Calculated properties

| crystal | symmetry | theory | remark | result |
|---|---|---|---|---|
| Ba2Ag4CuGe3 | P-4m2 | PET-OMAD-S (machine-learned potential) | - | volume of the unit cell (10 atoms) 218.6 Å³ |
| ZrSnO4 | C2/c | SevenNet-l3i5 (machine-learned potential) | - | unit-cell volume 286.8 Å³; number of formula units Z 4 |
| YPb3 | Pm-3m | r2SCAN | - | unit-cell volume (Z = 1) 114.8 Å³; volume per atom 28.70 Å³ |
| MgCd4S3Te2 | R3m | r2SCAN | - | volume of the unit cell (hexagonal axes) 863.7 Å³; number of formula units Z 3 |
| MgAt2 | P42/nmc | r²SCAN+D4+SOC | - | unit cell volume 266.2 Å³; number of formula units Z 2 |
| SrCu3S2O2 | Amm2 | MACE-MPA-0 (machine-learned potential) | - | cell volume (Z = 2) 284.0 Å³ |
| CsBi(SO4)2 | P321 | r²SCAN+rVV10 | - | unit cell volume 199.9 Å³; number of formula units Z 1; volume per atom 16.66 Å³ |
| YTaN2O | P4mm | WC | doubtful: it relaxed to a cell whose proportions differ from the given one's by over 8% | cell volume V 66.52 Å³; number of atoms in the cell 5; volume per atom 13.30 Å³ |
| Ba2Al2Se5 | Aea2 | r2SCAN | - | volume of the unit cell (36 atoms) 1117 Å³; volume per atom 31.03 Å³ |
| CdPbBi2 | I-42d | PBEsol | - | volume of the unit cell (Z = 4) 623.0 Å³ |
| WTaN2 | P3m1 | PET-OMat-S (machine-learned potential) | - | cell volume 50.25 Å³; number of atoms in the cell 4 |
| Hf6FeGa2 | P-62m | r2SCAN | - | unit-cell volume 172.5 Å³; number of formula units Z 1 |
| SrCaSn2O6 | Fm-3m | r2SCAN | - | cell volume V 528.4 Å³; number of formula units Z 4 |
| barium monoferrite (BaFe2S4) | - | MACE-MPA-0 (machine-learned potential) | - | unit cell volume 289.2 Å³; number of formula units Z 2; volume per atom 20.66 Å³ |
| MgY2Zn2Cd2 | P1 | r2SCAN | - | cell volume (Z = 2) 309.3 Å³ |
| Hg3CdCl4 | C2/m | r²SCAN+D4 | - | volume of the unit cell 873.6 Å³; number of formula units Z 4 |